Simulation summary

crystal & symmetry & method & calculated direct gap E$_{g}$^dir [eV] & calculated SOC-corrected band gap [eV] \\
\hline
monoclinic Cs$_{10}$Ge$_{4}$MoS$_{16}$ & Cm, no. 8 & HSE06 & 2.43 & 2.43 \\